With r²SCAN+U fit to orders, we obtain for Cr1 F4 Sr1 (#140) a magnon bandwidth by the fit to orders of 2 meV, a Curie-Weiss temperature by the fit to orders of 8 K, a mean-field Curie temperature by the fit to orders of 8.0 K and a spin-wave stiffness by the fit to orders of 2 meV Å².